[SevenNet-0 (machine-learned potential)] Ba2CuTeO6 [I4/mmm]: unit-cell volume (Z = 2) = 284.9 Å³
[DFT-PBE] Sn2ZrTiO6 [Amm2]: conventional cell volume = 283.3 Å³, number of formula units Z = 2, volume per atom = 14.17 Å³